We ran r2SCAN on BaLaPd8B2 [P6/mmm] and found that its DOS(EF) is 0.29 per eV per atom.
We ran r2SCAN on CaBiIrO6 [P-31c] and found that its DOS(EF) is 0.28 per eV per atom.
We ran r2SCAN on Fe2Pt9Ag [P4/mmm] and found that its DOS(EF) is 0.71 per eV per atom.
We ran r2SCAN on LaFeAl9 [P63/mmc] and found that its DOS(EF) is 0.43 per eV per atom.
When Pd6In2B [P4/mmm] is calculated with r2SCAN, the DOS(EF) is 0.38 per eV per atom.
We ran r2SCAN on YNi4Zn8 [I4/mmm] and found that its DOS(EF) is 0.50 per eV per atom.
We ran r2SCAN on ScHf2Zr3 [P-62m] and found that its DOS(EF) is 0.68 per eV per atom.
When Y3Ir2Cu2Si4 [Immm] is calculated with r2SCAN, the DOS(EF) is 0.48 per eV per atom.
When Ca2MgSbN [P4/mmm] is calculated with r2SCAN, the DOS(EF) is 0.007 per eV per atom.
We ran r2SCAN on Sc2Fe3Si [R-3m] and found that its DOS(EF) is 0.55 per eV per atom.
When Nb2Cu [P4/nmm] is calculated with r2SCAN, the DOS(EF) is 0.70 per eV per atom.
We ran r2SCAN on HfFeZn11 [C2/m] and found that its DOS(EF) is 0.29 per eV per atom.
When CaLaBiO [P4/nmm] is calculated with r2SCAN+rVV10, the DOS(EF) is 0.18 per eV per atom.
When LiSr2Ge3 [Fddd] is calculated with r2SCAN, the DOS(EF) is 0.16 per eV per atom.
When MnCo2Ru [P4/mmm] is calculated with r2SCAN, the DOS(EF) is 0.63 per eV per atom.
We ran r2SCAN on CoNi [I41/amd] and found that its DOS(EF) is 0.76 per eV per atom.